Within r2SCAN+rVV10, C7H3ClN2O2 (P-1) is found to have a calculated min. direct gap of 2.880 eV.

Within r²SCAN, HfZr2S6 (R-3) is found to have a calculated min. direct gap of 1.766 eV.